Computed values

Ba2CaIrO6 (space group Fm-3m) by r2SCAN → unit cell volume (40 atoms) 586.4 Å³
Sc₅Ru₄Au (space group P4/mmm) by PBEsol → cell volume V 164.1 Å³, number of atoms in the cell 10
Na₂SrGeS₄ (space group R3c) by OFR2 → conventional cell volume (hexagonal axes) 3266 Å³, number of atoms in the cell 144, volume per atom 22.68 Å³
Hf₂ZrSnS₈ (space group P2/m) by r²SCAN+D3(BJ) → volume of the conventional unit cell 272.3 Å³, number of atoms in the cell 12
SrIn₄ (space group Pnnm) by r2SCAN → unit-cell volume 674.0 Å³, number of formula units Z 4
AlB3N4 (space group P3m1) by PBE → unit cell volume (8 atoms) 56.88 Å³
C₁₂O₁₂Ru₄S₄ (space group I4̄3m) by r²SCAN+rVV10 → volume of the conventional unit cell (64 atoms) 993.7 Å³
wurtzite lithium fluoride by r²SCAN+rVV10 → volume of the conventional unit cell (4 atoms) 38.88 Å³
SnTe₂ (tin ditelluride) (space group P6₃mc) by PBE+D3(BJ) → conventional cell volume 182.7 Å³, number of formula units Z 2
Y₄RuCu₃ (space group P4/mmm) by rev-vdW-DF2 → volume of the conventional unit cell 162.0 Å³, number of atoms in the cell 8, volume per atom 20.25 Å³
CsRb2K2Br5 (space group C2/m) by r2SCAN → cell volume 1823 Å³, number of formula units Z 4, volume per atom 45.57 Å³
SrHg (space group Pm3̄m) by PBEsol → unit cell volume 60.48 Å³, number of atoms in the cell 2, volume per atom 30.24 Å³
Li₃PS₂O₂ (space group Fmm2) by PBEsol → unit cell volume 441.0 Å³, number of formula units Z 4, volume per atom 13.78 Å³
CeAlSi (space group I41md) by r2SCAN → unit cell volume (12 atoms) 263.6 Å³
Ni₂Si₃ (space group P6₃/mmc) by rMS-RPBEl → unit cell volume (10 atoms) 129.0 Å³
RbKFeF₄ (space group P4/mmm) by PBE+U → conventional cell volume (Z = 2) 245.4 Å³, volume per atom 17.53 Å³